Simulation summary

Cr₂SbO₆ (space group No. 136) was studied in GGA-PBE, where its ρ_calc equals 5.61 g/cm^3, its energy relative to competing phases equals -2 meV per atom, its crystal binding energy relative to isolated atoms equals 5.01 eV/atom and its electronic DOS g(EF) equals 0.32 per eV per atom.
Ce₂AlSi₃ (space group No. 44) was studied in GGA-PBE, where its V/N equals 20.6 Å^3/atom.
MgHSI (space group P63mc) was studied in r2SCAN+rVV10, where its magnetic moment equals 0.00 μ_B/atom.
rock salt TiN (+3.6% axial strain in the [001] direction) was studied in GGA-PBE, where its in-plane ρλ product equals 5.997 10⁻¹⁶ Ω m², its out-of-plane (c-axis) ρλ product equals 6.325 10⁻¹⁶ Ω m², its strain energy equals 18.56 meV per atom and its applied uniaxial stress (σ > 0 for tension) equals 15.76 GPa.
CdSb₂S₄ (space group No. 166) was studied in r2SCAN+rVV10, where its ΔEf equals -0.39 eV/atom.
CaCN₂ (space group No. 166) was studied in r2SCAN meta-GGA, where its calculated energy band gap equals 3.98 eV.
MnFeScTe₃ (space group No. 188) was studied in r2SCAN meta-GGA, where its ρ_calc equals 6.14 g/cm^3, its energy relative to competing phases equals 200 meV per atom, its crystal binding energy relative to isolated atoms equals 3.74 eV/atom and its electronic DOS g(EF) equals 0.28 per eV per atom.
Within DFT-LDA, inverse perovskite Sc₃InC is found to have a DOS near EF (about ±0.2 eV) of 0.154 states/eV per atom, a Hill shear modulus of 92.23 GPa, an E_Hill of 217.8 GPa, an elastic stiffness constant C11 of 247.6 GPa, an elastic stiffness constant C12 of 46.55 GPa and an elastic stiffness constant C44 of 87.07 GPa.
CsLa₂CuSe₄ (space group No. 63) was studied in r2SCAN, of the electrons alone, at long wavelengths, where its index of refraction equals 2.483 and its optical anisotropy Δn equals 0.210.
Within r2SCAN linear response, mean field, Li₄IrO₄ (space group No. 47) (transition: Néel) is found to have a molecular-field Néel point from a linear-response calculation of 712 K.
BaGeO₃ (space group No. 186) (treated as non-magnetic) was studied in r2SCAN+U+rVV10, where its ΔEf equals -2.50 eV/atom.
TlPd₂S₃ (space group No. 164) was studied in HSE06 hybrid DFT, where its calculated lowest direct bandgap equals 1.10 eV.
Na3LiIrO4 (space group P-1) was studied in r2SCAN meta-GGA, where its calculated lowest direct bandgap equals 1.11 eV.
RuRh(112̄0) surface (space group No. 166) (film 8.0 angstroms in thickness) was studied in PW91 (remark: doubtful: it includes the strain energy of another functional's geometry), where its E_surf equals 2.63 J/m².
Within linear response in r2SCAN, CaRh₃B₂ (space group No. 191) is found to have an electron-phonon coupling parameter λel-ph of 0.14.
MnSbO₄ (space group No. 65) was studied in HSE06 hybrid DFT, where its calculated lowest direct bandgap equals 3.47 eV.